DFT results

ScLiTe2 (R3m)
functional: PBEsol
formation energy: -1.14 eV per atom

Na$_{2}$BiPaO$_{6}$ (R3, #146)
functional: r²SCAN
formation energy: -2.29 eV per atom

Rb2SnSb (Pbcm)
functional: r2SCAN+rVV10
formation energy: -0.51 eV per atom

Ti6TaSiC4 (P-6m2)
functional: HSE06
formation energy: -0.85 eV per atom

In$_{2}$GaAlAs$_{4}$ (I$\bar{4}$2m, #121)
functional: MACE-MPA-0 (machine-learned potential)
formation energy: -0.31 eV per atom

GaBP$_{2}$ (I$\bar{4}$2d, #122)
functional: r²SCAN
formation energy: -0.37 eV per atom

Cs2NaTiF6 (C2/m)
functional: r2SCAN+U
formation energy: -3.37 eV per atom

ZrTiN$_{2}$ (Pmma, #51)
functional: PBEsol
formation energy: -1.78 eV per atom

Gd(SeO$_{3}$)F (P$\bar{1}$, #2)
functional: r²SCAN
formation energy: -2.52 eV per atom

In$_{3}$GaAs$_{3}$Bi (P4/mmm, #123)
functional: WC
remark: doubtful: it includes the strain energy of another functional's geometry
formation energy: 0.04 eV per atom

antiperovskite Ca$_{3}$SnO (Pm$\bar{3}$m, #221)
functional: r²SCAN
formation energy: -1.81 eV per atom

MgCo$_{5}$(P$_{2}$O$_{7}$)$_{4}$ (P$\bar{1}$, #2)
functional: r2SCAN+U
formation energy: -2.07 eV per atom